DFT results

[HSE06] Ba₃Bi₀.₇₅Sb₀.₂₅N (P6₃/mmc, #194), substitutionally disordered alloy: theoretical bandgap bowing coefficient b = 0.01 eV
[HSE06] Cu2Si0.75Ge0.25Se3 (Cc), random alloy: theoretical bandgap bowing coefficient b = 0.72 eV